First-principles data

amorphous Si-Ta-O-N (cation ratio Si:Ta = 82:18, N/(N+O) = 0.36) | a learned potential | dens.: 3.657 g/cm^3 | atomic number density: 73.787 atoms/nm³ | mean coordination of the cations: 4.176